Calculations on the (F_O + Y_Hf) complex in hafnium orthosilicate (HfSiO4) in I4_1/amd with HSE06 hybrid DFT yield a metastable (0/-1) CTL above the VBM of 6.68 eV and a metastable (0/-1) CTL below the CBM of 0.56 eV.
Calculations on the (N_C + P_Si) complex in 3C-silicon carbide with HSE06 hybrid DFT yield a metastable (+2/+1) CTL above the VBM of 2.09 eV, a metastable (+2/+1) CTL below the CBM of 0.14 eV, a metastable (+1/0) CTL above the VBM of 1.86 eV and a metastable (+1/0) CTL below the CBM of 0.37 eV.